Simulation summary

compound; space group; functional; result
MoPt2Zn; P4/mmm; r2SCAN meta-GGA; formation energy per atom -0.47 eV atom⁻¹
Ca6N3ClF2(01-12) surface; P-3m1; r2SCAN meta-GGA; surface energy per unit area 0.87 J/m2